DFT results

Crystal	Symmetry	Theory	Direct-transition absorption onset at α = 1 × 10⁴ cm⁻¹ [eV]	Theoretical blueshift of the absorption onset from the bandgap [eV]	Direct-transition absorption onset at α = 10 × 10⁴ cm⁻¹ [eV]	Direct contribution to the absorption coefficient at 589 nm [per μm]	Ideal PCE at 0.5 μm absorber thickness (direct transitions only) [%]
TlHgIrCl6	P312	r2SCAN+rVV10 shifted to the HSE06 gap	3.28	0.43	3.60	0.00	2.2